Simulation summary

FeLa2N3 in C2/c by r2SCAN -> elastic constant (C11) 159 GPa, elastic constant (C12) 80.3 GPa, elastic constant (C13) 77.5 GPa, elastic constant (C22) 240 GPa, elastic constant (C23) 104 GPa, elastic constant (C33) 258 GPa
B6P in R-3m, on the r2SCAN structure by HSE06 with spin-orbit coupling -> computed least direct gap 3.48 eV
AlCl6I3 in C2/c by r2SCAN+rVV10 -> density 3.22 g/cm³, energy above competing phases 6 meV/atom, cohesive energy 2.48 eV/atom
KB5O6(OH)4·2H2O in Aea2, holes by HSE06 + spin-orbit coupling (remark: The holes are so heavy that they may hop rather than move in bands, which the calculation assumes) -> Seebeck coefficient at 300 K (doping 1e+18 per cm³) 710 μV/K, Seebeck coefficient at 300 K (doping 1e+19 per cm³) 512 μV/K, Seebeck coefficient at 300 K (doping 1e+20 per cm³) 315 μV/K, Seebeck coefficient at 300 K (doping 1e+21 per cm³) 123 μV/K
AlK2NaP2 in Ibam by r2SCAN+rVV10 -> mean phonon frequency (K) 111 cm-1, mean phonon frequency (Na) 189 cm-1, mean phonon frequency (Al) 284 cm-1, mean phonon frequency (P) 230 cm-1
gallium(II) bromide in C2/m, at 6 GPa by r2SCAN+rVV10 -> onset of strong absorption (10 per μm) 3.486 eV, reflectance at 589 nm 16.45 %, refractive index at 589 nm 2.365, extinction coefficient at 589 nm 0.000, refractive index at 193 nm 2.161, extinction coefficient at 193 nm 1.132
AuBi4Rh in C2/m by r2SCAN+rVV10 -> formation energy -0.10 eV per atom
Fe2Ni2O7Sr in I4/mmm by r2SCAN+U -> quadrupole coupling size (Ni) 8.17 MHz, highest NQR line (Ni) 4.32 MHz, field gradient Vzz (Fe) -2.60 ×10²¹ V/m², field gradient's asymmetry (Fe) 0.81
C9H11N3O2 in P-1 by r2SCAN+rVV10 -> computed band gap 3.62 eV
Mg2O3Zn in Immm by DD-RSH-CAM -> computed band gap 6.43 eV
BiGe2Y2 in P4/mbm by r2SCAN -> elastic constant (C11) 87.6 GPa, elastic constant (C12) 80.8 GPa, elastic constant (C13) 48.3 GPa, elastic constant (C33) 131 GPa, elastic constant (C44) 22.6 GPa, elastic constant (C66) 12.4 GPa
sodium hexachloroniobate in P21/c by r2SCAN+rVV10 -> energy above hull 0.0 meV/atom, cohesive energy 3.70 eV/atom, density 2.72 g/cm³
MnSc2Sn2 in C2/m by r2SCAN -> volume 22.0 Å³ per atom
PrSbO4 in P21/c by r2SCAN shifted to the HSE06 gap -> refractive index at long wavelengths 1.89, electronic permittivity 3.58, refractive index at 589 nm 1.92, birefringence at long wavelengths 0.039, birefringence at 589 nm 0.041, Abbe number 44
P63/mmc Os(0001) on F-43m BAs(110) by r2SCAN+rVV10 -> shortest distance across 2.22 Å, interface dipole 0.440 eV
LuMn2Si2 in I4/mmm by r2SCAN -> states at the Fermi level per eV per atom of its element (Lu 5d) 0.29, states at the Fermi level per eV per atom of its element (Lu 4f) 0.003, states at the Fermi level per eV per atom of its element (Mn 3d) 0.59, states at the Fermi level per eV per atom of its element (Si 3p) 0.10
Au2Cu9Pt in P4/mmm by r2SCAN -> reflectance (450 nm) 57 %, reflectance (550 nm) 65 %, reflectance (633 nm) 70 %, reflectance (650 nm) 70 %
AsInK in C2/m by r2SCAN+rVV10 -> electron density of states mass 0.58 m_e, effective density of conduction states at 300 K 1.1e+19 per cm³, distance to the next conduction band 0.69 eV, hole mass 0.79 m_e, hole density of states mass 1.4 m_e, effective density of valence states at 300 K 4.1e+19 per cm³
GeNi7Si2 in I4/mmm by r2SCAN -> nearest neighbours (Ni–Si) 2.25 Å, nearest neighbours (Ni–Ge) 2.49 Å, nearest neighbours (Ni–Ni) 2.49 Å
amorphous Si3N4, Ti interstitial defect (Ti_i) by HSE06 (remark: this method missed its lab check in oxides; a learned potential made the glass) -> standard deviation over sites of the vertical level above valence band (charge +3 to +2) 0.56 eV, standard deviation over sites of the vertical level above valence band (charge +2 to +3) 0.45 eV, standard deviation over sites of the vertical level above valence band (charge +1 to +2) 0.65 eV, standard deviation over sites of the vertical level above valence band (charge +1 to 0) 0.38 eV, standard deviation over sites of the vertical level above valence band (charge 0 to +1) 0.25 eV
AuH2K in R-3m by PBEsol+D3 -> formation energy -0.12 eV per atom
Ti in P6/mmm by r2SCAN -> electrons outside the atoms per formula unit 0.07
Hf2S5SeSn in Cm, atomically thin sheet, 1 layer by rVV10 -> cleavage energy 0.34 J/m²
GaO24P6Sb3 in R3 by r2SCAN (remark: signs depend on the cell's orientation) -> piezoelectric stress coefficient (e11) 0.01 C/m², piezoelectric stress coefficient (e14) 0.00 C/m², piezoelectric stress coefficient (e15) -0.04 C/m², piezoelectric stress coefficient (e22) -0.02 C/m², piezoelectric stress coefficient (e31) -0.06 C/m², piezoelectric stress coefficient (e33) -0.07 C/m²